DFT results

PBE0 gives the Li–Li complex (Li_{i}–Li_{Ga}) in beta-Ga2O3 (remark: the host may rearrange around Li_Ga–Li_i(+2)) a charge-state transition level (+2/+1) referenced to the VBM of 1.05 eV. r²SCAN with HSE06 band edges gives Ho vacancy in Li3HoSb2 (P-3m1) (remark: further charges may be stable; 4f levels left out) an acceptor ionization energy (0/−1) of 0.01 eV, a charge-state transition level (0/−1) under the CBM of 0.13 eV, a charge-state transition level (−1/−2) referenced to the VBM of 0.02 eV, a charge-state transition level (−1/−2) under the CBM of 0.12 eV, a charge-state transition level (−2/−3) referenced to the VBM of 0.04 eV and a charge-state transition level (−2/−3) under the CBM of 0.09 eV. HSE06 gives an Al atom occupying a Si lattice site (AlSi) in monoclinic Ca4SiN4 (P2_1/c) a charge-state transition level (+2/+1) referenced to the VBM of 0.36 eV, a charge-state transition level (+2/+1) under the CBM of 2.10 eV, a charge-state transition level (+1/0) referenced to the VBM of 0.40 eV, a donor ionization energy (+1/0) of 2.06 eV, an acceptor ionization energy (0/−1) of 0.59 eV and a charge-state transition level (0/−1) under the CBM of 1.88 eV. r²SCAN with HSE06 band edges gives a Co atom occupying a Cu lattice site (CoCu) in tetragonal Cu2InAlSe4 (I-42m) (remark: further charges may be stable) a charge-state transition level (+1/0) referenced to the VBM of 0.95 eV and a donor ionization energy (+1/0) of 0.23 eV. HSE06 predicts that interstitial K in amorphous La2Si2O7 (mean over sites) (remark: this method failed its lab check; a learned potential made the glass; the carrier often lies away from the defect) has a charge-state transition level (+1/0) referenced to the VBM of 4.95 eV and a donor ionization energy (+1/0) of 0.88 eV. r²SCAN with HSE06 band edges gives a N atom occupying an O lattice site (NO) in coesite (SiO2) (8f (0.21, 0.46, 0.98)) a charge-state transition level (+1/0) referenced to the VBM of 1.35 eV, a donor ionization energy (+1/0) of 6.36 eV, an acceptor ionization energy (0/−1) of 3.58 eV and a charge-state transition level (0/−1) under the CBM of 4.12 eV. r²SCAN with HSE06 band edges predicts that antisite Ga on the S sublattice (GaS) in orthorhombic AgGaS2 (Pna2_1) (Wyck. 4a, frac. coords. 0.1 0.14 0.61) (remark: further charges may be stable) has a charge-state transition level (+3/+1) referenced to the VBM of 0.50 eV, a charge-state transition level (+3/+1) under the CBM of 1.88 eV, a charge-state transition level (+1/0) referenced to the VBM of 1.31 eV, a donor ionization energy (+1/0) of 1.07 eV, an acceptor ionization energy (0/−1) of 1.94 eV and a charge-state transition level (0/−1) under the CBM of 0.44 eV. r²SCAN with HSE06 band edges predicts that antisite In on the Ba sublattice (InBa) in monoclinic BaIn2O4 (P2_1/m) (remark: further charges may be stable) has a charge-state transition level (+1/−1) referenced to the VBM of 2.66 eV and a charge-state transition level (+1/−1) under the CBM of 1.04 eV. r²SCAN+rVV10 with HSE06 band edges predicts that antisite Sn on the S sublattice (SnS) in 2H-SnS2 (remark: further charges may be stable) has a charge-state transition level (+4/+2) referenced to the VBM of 1.25 eV, a charge-state transition level (+4/+2) under the CBM of 1.06 eV, a charge-state transition level (+2/0) referenced to the VBM of 1.63 eV, a charge-state transition level (+2/0) under the CBM of 0.69 eV, a charge-state transition level (0/−2) referenced to the VBM of 2.01 eV and a charge-state transition level (0/−2) under the CBM of 0.31 eV. HSE06 gives interstitial Te (Te_{i}) in hexagonal Ta6O13(TeO3)2 (P6_3/m) (remark: further charges may be stable) a charge-state transition level (+4/+2) referenced to the VBM of 2.22 eV, a charge-state transition level (+4/+2) under the CBM of 2.11 eV, a charge-state transition level (+2/0) referenced to the VBM of 2.83 eV, a charge-state transition level (+2/0) under the CBM of 1.50 eV, an acceptor ionization energy (0/−1) of 3.02 eV and a charge-state transition level (0/−1) under the CBM of 1.32 eV. DD-RSH-CAM gives F on O's site in PdSe2O5 (C2/c) (site 8f at 0.13 0.23 0.13) a charge-state transition level (+1/0) referenced to the VBM of 2.92 eV, a donor ionization energy (+1/0) of 1.86 eV and an acceptor ionization energy (0/−1) of 3.62 eV. r²SCAN+rVV10 with HSE06 band edges gives a Ni atom occupying a Ga lattice site (NiGa) in tetragonal CaGa2Se4 (I422) a charge-state transition level (+1/0) referenced to the VBM of 0.16 eV, a donor ionization energy (+1/0) of 2.47 eV, an acceptor ionization energy (0/−1) of 0.94 eV, a charge-state transition level (0/−1) under the CBM of 1.68 eV, a charge-state transition level (−1/−2) referenced to the VBM of 2.32 eV and a charge-state transition level (−1/−2) under the CBM of 0.31 eV. DD-RSH-CAM predicts that W on Ta's site in AlTaO4 (I41md) has a charge-state transition level (+1/0) referenced to the VBM of 3.09 eV and a donor ionization energy (+1/0) of 2.46 eV. HSE06 gives the P–Mg complex (PN–MgGa) in GaN (remark: Mg_Ga–P_N(+5) may not be converged; Mg_Ga–P_N can rearrange into a lower defect) a charge-state transition level (+5/0) referenced to the VBM of 0.65 eV and a charge-state transition level (+5/0) under the CBM of 2.55 eV. HSE06 predicts that Ca vacancy in diopside (CaMgSi2O6) (C2/c) has a charge-state transition level (−1/−2) referenced to the VBM of 1.53 eV and a charge-state transition level (−1/−2) under the CBM of 5.48 eV. r²SCAN with HSE06 band edges gives C on N's site in Li8N2Se (I41md) a charge-state transition level (+3/+2) referenced to the VBM of 0.93 eV, a charge-state transition level (+3/+2) under the CBM of 2.07 eV, a charge-state transition level (+2/0) referenced to the VBM of 1.20 eV, a charge-state transition level (+2/0) under the CBM of 1.80 eV, an acceptor ionization energy (0/−1) of 2.13 eV and a charge-state transition level (0/−1) under the CBM of 0.87 eV.